{"compound": "Ir₂AgCu₃Al₂", "space_group": "No. 160", "system": "+2% biaxial strain in the (0001) plane, other dimensions held", "method": "r²SCAN", "nearest-neighbor distance averaged over all atoms [Å]": 2.525, "shortest Ag–neighbor distance in the first coordination shell [Å]": 2.570, "maximum first-shell Ag–neighbour separation r_max [Å]": 2.666}
{"compound": "indium tantalate (InTaO₄)", "space_group": "No. 12", "system": "+1.5% uniaxial strain along [010], other dimensions held", "method": "r²SCAN", "nearest-neighbor distance averaged over all atoms [Å]": 1.955, "shortest Ta–neighbor distance in the first coordination shell [Å]": 1.814, "maximum first-shell Ta–neighbour separation r_max [Å]": 2.263}
{"compound": "ordered AlAs₀.₈Sb₀.₂", "space_group": "No. 160", "system": "on the lattice of Ga5As4Sb", "method": "r²SCAN", "nearest-neighbor distance averaged over all atoms [Å]": 2.469, "mean distance between the aluminum site and the 4 closest atoms [Å]": 2.497}
{"compound": "calcium tungstate (CaWO₄)", "space_group": "No. 141", "system": "(100) surface plane, 7.4 Å film", "method": "HSE06", "nearest-neighbor distance averaged over all atoms [Å]": 1.859, "vertical distance between the film's topmost and bottommost nuclei [Å]": 6.317, "shortest interatomic distance [Å]": 1.739}